Calculated properties

In2Ga3As2Sb3 in R3m | SG4 | cell volume V (hexagonal axes) 851.4 Å³ | number of atoms in the cell 30